formula	space group	functional	result	measured
holmium aluminum garnet (Al5Ho3O12)	-	DFT-HSE06	ε_inf 3.30; refractive index n 1.82; birefringence δ 0.000; reflectance R (hν < Eg) 0.084; electronic contribution to the polarizability 22.2 Å³ per formula unit	refractive index 1.863 (garnet, single crystal, at 589 nm)
yttrium bismuth vanadium oxide (YBi3V4O16)	C222, No. 21	DFT-HSE06	ε_inf 4.71; refractive index n 2.17; birefringence δ 0.272; reflectance R (hν < Eg) 0.136; electronic contribution to the polarizability 44.5 Å³ per formula unit	-
FeBa3SbO7	I4mm, No. 107	DFT-HSE06	ε_inf 4.19; refractive index n 2.05; birefringence δ 0.061; reflectance R (hν < Eg) 0.118; electronic contribution to the polarizability 22.3 Å³ per formula unit	-
nickel palladium oxide (NiPdO3)	R-3, No. 148	DFT-HSE06	ε_inf 7.89; refractive index n 2.81; birefringence δ 0.197; reflectance R (hν < Eg) 0.225; electronic contribution to the polarizability 8.57 Å³ per formula unit	-
magnesium scandium tin oxide (MgSc2SnO6)	R3, No. 146	DFT-r2SCAN	ε_inf 3.99; ionic contribution to the dielectric constant 9.99; refractive index n 2.00; birefringence δ 0.054; reflectance R (hν < Eg) 0.111; electronic contribution to the polarizability 13.7 Å³ per formula unit	-
weberite-type TaLa3O7	-	DFT-HSE06	ε_inf 4.19; refractive index n 2.05; birefringence δ 0.021; reflectance R (hν < Eg) 0.118; electronic contribution to the polarizability 20.3 Å³ per formula unit	-
SnCrLaCaO6	Pc, No. 7	DFT-HSE06	ε_inf 4.26; refractive index n 2.06; birefringence δ 0.013; reflectance R (hν < Eg) 0.121; electronic contribution to the polarizability 15.2 Å³ per formula unit	-
ferroelectric lithium metaniobate	R3c, No. 161	DFT-r2SCAN	ε_inf 4.90; ionic contribution to the dielectric constant 29.5; refractive index n 2.21; birefringence δ 0.057; reflectance R (hν < Eg) 0.143; electronic contribution to the polarizability 7.14 Å³ per formula unit	electronic permittivity 4.5 (single crystal, at 1060 nm, square of refractive index at 1.06 um), refractive index 2.2 (at 1060 nm, 298 K), size of the birefringence 0.09 (single crystal, at 589 nm)